Calculated properties

EAM (force field) run on Ti-W compound TiW2 (space group I4/mmm, tetragonal) finished: cell volume V = 98.12 Å³, number of formula units Z = 2, volume per atom = 16.35 Å³
rMS-RPBEl run on Ba2BiPO6 (space group Fm-3m, cubic) finished: cell volume V = 555.9 Å³, number of formula units Z = 4
HISS run on Au-Cu-Sn compound AuCu2Sn4 (space group C2/m, monoclinic) finished: cell volume V = 292.5 Å³, number of formula units Z = 2, volume per atom = 20.90 Å³
MACE-MPA-0 (machine-learned potential) run on strontium magnesium oxide SrMg2O3 (space group Immm, orthorhombic) finished: cell volume V (Z = 2) = 150.9 Å³
GGA-PBE run on Mg4Sn2SiGeO12 (space group R3, rhombohedral) finished: cell volume V (hexagonal axes) = 623.9 Å³, number of formula units Z = 3, volume per atom = 10.40 Å³
r²SCAN run on Y4ScS4 (space group I4/m) finished: cell volume V (Z = 2) = 397.9 Å³
GGA-PBEsol run on La-Al-Ga compound La4AlGa3 (space group C2/m, monoclinic) finished: cell volume V = 391.4 Å³, number of atoms in the cell = 16
GGA-PBEsol run on RbScFeN2 (space group P-4m2) (remark: not the ground state) finished: cell volume V (Z = 1) = 92.71 Å³
r²SCAN+U run on lithium cobalt oxide Li8CoO6 (space group P6_3cm, hexagonal) finished: cell volume V = 278.1 Å³, number of formula units Z = 2
DFT-LDA run on WSeO6 (space group P6/mmm, hexagonal) finished: cell volume V = 325.7 Å³, number of atoms in the cell = 24, volume per atom = 13.57 Å³
GGA-PBE run on zirconium titanium nitride ZrTi3N4 (space group Imma, orthorhombic) finished: cell volume V (32 atoms) = 332.4 Å³
PET-OMAD-S (machine-learned potential) run on Cd3ZnSe3Te (space group P3m1) finished: cell volume V = 224.9 Å³, number of atoms in the cell = 8
r²SCAN+U+rVV10 run on VBO4 (space group I-4, tetragonal) finished: cell volume V = 158.4 Å³, number of formula units Z = 2
GGA-PBE run on zinc-blende SiGe (space group F-43m, cubic) finished: cell volume V = 175.3 Å³, number of formula units Z = 4
r²SCAN run on Mg2ZnSe2Te (space group I-4m2, tetragonal) finished: cell volume V (12 atoms) = 327.9 Å³, volume per atom = 27.32 Å³
AM05 run on rock-salt AgBr finished: cell volume V = 186.5 Å³, number of formula units Z = 4